First-principles data

* Sc4Pd2AgAu (R-3m): DFT-r2SCAN C_abs/V of a small sphere in water (400–700 nm) 29 μm²/μm³, C_abs/V of a small sphere in water (700–1350 nm) 7.9 μm²/μm³
* orthorhombic YRuB4 (yttrium ruthenium boride) (Pbam): DFT-r2SCAN C_abs/V of a small sphere in water (400–700 nm) 11 μm²/μm³, C_abs/V of a small sphere in water (700–1350 nm) 5.7 μm²/μm³
* rhombohedral Pt3Cu4 intermetallic (R3): DFT-r2SCAN C_abs/V of a small sphere in water (400–700 nm) 16 μm²/μm³, C_abs/V of a small sphere in water (700–1350 nm) 3.7 μm²/μm³
* cubic HfNbV4 intermetallic (F-43m): DFT-r2SCAN C_abs/V of a small sphere in water (400–700 nm) 9.8 μm²/μm³, C_abs/V of a small sphere in water (700–1350 nm) 3.8 μm²/μm³
* tetragonal Sr4Pd4Si (strontium palladium silicide) (P42/n): DFT-r2SCAN C_abs/V of a small sphere in water (400–700 nm) 33 μm²/μm³, C_abs/V of a small sphere in water (700–1350 nm) 6.8 μm²/μm³
* tetragonal La2ZnBi4 intermetallic (P-4m2): r2SCAN+rVV10 C_abs/V of a small sphere in water (400–700 nm) 12 μm²/μm³, C_abs/V of a small sphere in water (700–1350 nm) 7.5 μm²/μm³
* Pd6GaSb (P4/mmm): DFT-r2SCAN C_abs/V of a small sphere in water (400–700 nm) 12 μm²/μm³, C_abs/V of a small sphere in water (700–1350 nm) 2.7 μm²/μm³
* orthorhombic Y3RhIr2In2Sn (Amm2): DFT-r2SCAN C_abs/V of a small sphere in water (400–700 nm) 15 μm²/μm³, C_abs/V of a small sphere in water (700–1350 nm) 6.5 μm²/μm³
* rhombohedral Mg4ZnSn intermetallic (R-3m): DFT-r2SCAN C_abs/V of a small sphere in water (400–700 nm) 9.8 μm²/μm³, C_abs/V of a small sphere in water (700–1350 nm) 12 μm²/μm³
* orthorhombic ordered Ba0.5Sr0.5PtGa2 (Amm2): DFT-r2SCAN C_abs/V of a small sphere in water (400–700 nm) 25 μm²/μm³, C_abs/V of a small sphere in water (700–1350 nm) 6.1 μm²/μm³
* cubic Pr5Ru3Al2 intermetallic (I213): DFT-r2SCAN C_abs/V of a small sphere in water (400–700 nm) 11 μm²/μm³, C_abs/V of a small sphere in water (700–1350 nm) 3.9 μm²/μm³
* orthorhombic V5WMo2 intermetallic (Pbam): DFT-r2SCAN C_abs/V of a small sphere in water (400–700 nm) 9.4 μm²/μm³, C_abs/V of a small sphere in water (700–1350 nm) 3.0 μm²/μm³
* Ag2In8Ga3 (Cmmm): DFT-r2SCAN C_abs/V of a small sphere in water (400–700 nm) 6.0 μm²/μm³, C_abs/V of a small sphere in water (700–1350 nm) 1.5 μm²/μm³
* monoclinic Ni8SbP2 (C2/m): DFT-r2SCAN C_abs/V of a small sphere in water (400–700 nm) 18 μm²/μm³, C_abs/V of a small sphere in water (700–1350 nm) 6.0 μm²/μm³
* hexagonal Sc3NiRu2In3 intermetallic (P-62m): DFT-r2SCAN C_abs/V of a small sphere in water (400–700 nm) 15 μm²/μm³, C_abs/V of a small sphere in water (700–1350 nm) 6.1 μm²/μm³
* Pd5Sn2 (Ibam): DFT-r2SCAN C_abs/V of a small sphere in water (400–700 nm) 22 μm²/μm³, C_abs/V of a small sphere in water (700–1350 nm) 5.8 μm²/μm³
* Ca2Zn3In (Cm): DFT-r2SCAN C_abs/V of a small sphere in water (400–700 nm) 21 μm²/μm³, C_abs/V of a small sphere in water (700–1350 nm) 4.6 μm²/μm³
* cubic HfZrRhCu intermetallic (F-43m): DFT-r2SCAN C_abs/V of a small sphere in water (400–700 nm) 22 μm²/μm³, C_abs/V of a small sphere in water (700–1350 nm) 5.4 μm²/μm³
* orthorhombic SrAu2Si (strontium gold silicide) (Cmcm): DFT-r2SCAN C_abs/V of a small sphere in water (400–700 nm) 17 μm²/μm³, C_abs/V of a small sphere in water (700–1350 nm) 6.9 μm²/μm³
* monoclinic Mg2Ag8Sn intermetallic (C2/m): DFT-r2SCAN C_abs/V of a small sphere in water (400–700 nm) 18 μm²/μm³, C_abs/V of a small sphere in water (700–1350 nm) 2.1 μm²/μm³
* ZrPdP (P-62m): DFT-r2SCAN C_abs/V of a small sphere in water (400–700 nm) 12 μm²/μm³, C_abs/V of a small sphere in water (700–1350 nm) 5.9 μm²/μm³
* monoclinic Ti4W2Si3C3 (C2/c): DFT-r2SCAN C_abs/V of a small sphere in water (400–700 nm) 14 μm²/μm³, C_abs/V of a small sphere in water (700–1350 nm) 6.4 μm²/μm³
* tetragonal Y2RuIn8 intermetallic (P4/mmm): DFT-r2SCAN C_abs/V of a small sphere in water (400–700 nm) 13 μm²/μm³, C_abs/V of a small sphere in water (700–1350 nm) 4.0 μm²/μm³
* tetragonal CaCu2Zn4 intermetallic (I4/mmm): DFT-r2SCAN C_abs/V of a small sphere in water (400–700 nm) 18 μm²/μm³, C_abs/V of a small sphere in water (700–1350 nm) 4.2 μm²/μm³